[r2SCAN] orthorhombic NbPd2 (Immm, orthorhombic): volume of the unit cell (Z = 2) = 93.48 Å³
[r2SCAN] LiGa2Al (P4/mmm): volume of the unit cell (4 atoms) = 62.84 Å³
[r2SCAN+rVV10] tetragonal Pd5Rh (P4/mmm, tetragonal): volume of the unit cell = 87.84 Å³, number of atoms in the cell = 6
[PBEsol] orthorhombic Ge2NbSiTi3Zr2 (Amm2, orthorhombic): volume of the unit cell (Z = 2) = 304.2 Å³